Formula	Symmetry	Theory	Remark	Result
Sn2MnTe4	C2/m	SevenNet-l3i5 (machine-learned potential)	doubtful: it relaxed to a cell whose proportions differ from the given one's by over 8%	cell volume V 431.0 Å³; number of formula units Z 2
MgGeSb2	I-42d	GGA-PBEsol	-	unit-cell volume (Z = 4) 498.8 Å³
TaFeNi2	P4/mmm	r²SCAN	-	unit cell volume (4 atoms) 48.56 Å³
La3GaH	Pm-3m	GGA-PBEsol	-	unit cell volume 118.1 Å³; number of formula units Z 1
Co2Ni2Rh	C2/m	r²SCAN	-	unit cell volume (Z = 2) 114.1 Å³
MgAg2SiS4	Fmm2	HSE	-	volume of the conventional unit cell 697.3 Å³; number of formula units Z 4; volume per atom 21.79 Å³
MgVCu4Al2	P4/mmm	r²SCAN	-	unit cell volume (8 atoms) 106.8 Å³; volume per atom 13.35 Å³
LaSn2Ge2	P-3m1	HSE	-	unit-cell volume (Z = 1) 133.5 Å³
PdAl2F5	P4/mmm	r²SCAN	-	unit cell volume 141.0 Å³; number of atoms in the cell 8
GaMg3	Pm-3m	r²SCAN	-	unit cell volume 79.68 Å³; number of formula units Z 1
La2IrGe	P21/m	r²SCAN	-	unit cell volume (Z = 2) 207.4 Å³
sodium stannate (Na2SnO3)	C2/m	r²SCAN+rVV10	-	conventional cell volume 284.4 Å³; number of atoms in the cell 24